Simulation summary

| crystal | space group | functional | result |
|---|---|---|---|
| Cs7Na5Se4 | F-43m | PBE | unit cell volume (64 atoms) 4042 Å³ |
| Si3Ge5 | Cm | r2SCAN | cell volume (16 atoms) 360.8 Å³; volume per atom 22.55 Å³ |
| Ni2Sc3B2N3 | I4/mmm | r2SCAN | conventional cell volume 206.8 Å³; number of formula units Z 2 |
| Nb4Ta3Mo2 | P-3m1 | PBEsol | unit cell volume (Z = 1) 152.8 Å³ |